First-principles data

Calculations on holes in AgInTe2 (I-42d) with HSE06+SOC yield a thermopower at 300 K for a doping level of 1e+18 cm⁻³ of 418 uV/K, a thermopower at 300 K for a doping level of 1e+19 cm⁻³ of 238 uV/K, a thermopower at 300 K for a doping level of 1e+20 cm⁻³ of 95 uV/K and a thermopower at 300 K for a doping level of 1e+21 cm⁻³ of 27 uV/K.

With r²SCAN+SOC, we obtain for electrons in SrAl2Si2 (P-3m1) (remark: The undoped crystal's own electrons and holes change the coefficient by 10 μV/K or more up to 10²⁰ per cm³ at 300 K, up to 10²⁰ at 600 K and up to 10²⁰ at 900 K, and the second set's often at heavier doping and lower temperature too. Those values hang on the overlap, and on giving electrons and holes the same relaxation time. r2SCAN can close a real gap. HSE06 gives these bands no gap) a thermopower at 600 K for a doping level of 1e+18 cm⁻³ of -51 uV/K, a thermopower at 600 K for a doping level of 1e+19 cm⁻³ of -53 uV/K, a thermopower at 600 K for a doping level of 1e+20 cm⁻³ of -62 uV/K and a thermopower at 600 K for a doping level of 1e+21 cm⁻³ of -54 uV/K.

Calculations on TaVSi2P2 (P4mm) with AM05 yield a mean density of states in a window of roughly ±0.2 eV centred on EF of 0.260 states/eV per atom.

Calculations on HfTi4Se8 (R-3m) with r²SCAN+SOC yield a magnetocrystalline anisotropy K of -0.071 MJ/m³, a MAE of -0.031 meV per magnetic atom and a spin contribution to the magnetization of 0.05 T.